Simulation summary

formula & symmetry & case & functional & cleaving energy [J/m²] \\
\hline
TiSn$_{2}$S$_{6}$ & C2/m & 2D sheet, N = 2 layers & LDA & 0.31 \\
ε-GaTe & P-6m2 & sheet, 2 layers & LDA & 0.16 \\
NbOBrI & C2 & sheet, 2 layers & PBE+D3(BJ) & 0.27 \\
rhombohedral MoS$_{2}$ & - & 2D sheet, N = 3 layers & LDA & 0.38 \\
WTe2 & Pmn21 & sheet, 1 layer & PBE+D3(BJ) & 0.57 \\
3R-MoSSe & - & 2D sheet, N = 2 layers & PBE+D3(BJ) & 0.61 \\
Sb$_{2}$Se$_{2}$Te & R3m & 2D sheet, N = 2 layers & PBE+D3(BJ) & 0.48 \\
WHfSe$_{4}$ & Cm & 2D sheet, 1 monolayer & rev-vdW-DF2 & 0.37 \\
PbF$_{4}$ & I4/mmm & 2D sheet, 1 monolayer & LDA & 0.49 \\
MoSeTe & P6$_{3}$mc & 2D sheet, N = 2 layers & LDA & 0.28 \\
BiSbSeTe$_{2}$ & R3m & 2D sheet, N = 3 layers & PBE+D3(BJ) & 0.45 \\
InTe & R3m & sheet, 1 layer & PET-MAD-S 1.6+D3(BJ) (machine-learned potential) & 0.30 \\